Calculations on Sn3SeTe2 (P-3m1) with PET-MAD-S 1.6 (machine-learned potential) yield a volume of the conventional unit cell of 184.8 Å³, a number of formula units Z of 1 and a volume per atom of 30.80 Å³.
Calculations on Zn3Se2Te (P63mc) with MACE-MPA-0 (machine-learned potential) yield a volume of the conventional unit cell of 308.7 Å³ and a number of atoms in the cell of 12.
Calculations on cotunnite-type CaF2 with r²SCAN yield a volume of the conventional unit cell of 147.2 Å³, a number of formula units Z of 4 and a volume per atom of 12.27 Å³.
Calculations on AlGd2 (No. 62) with r²SCAN yield a volume of the conventional unit cell of 324.4 Å³, a number of formula units Z of 4 and a volume per atom of 27.03 Å³.
With PBEsol, we obtain for RuLu (No. 221) a volume of the conventional unit cell of 35.57 Å³ and a number of atoms in the cell of 2.
Calculations on Zn2BeSe2Te (No. 156) with PBEsol yield a volume of the conventional unit cell of 133.8 Å³ and a number of formula units Z of 1.
With PBE, we obtain for C15 ZrFe2 (Fd-3m) a volume of the conventional unit cell (24 atoms) of 346.8 Å³.
With HSEsol, we obtain for L21 VRu2Ge a volume of the conventional unit cell of 208.0 Å³ and a number of formula units Z of 4.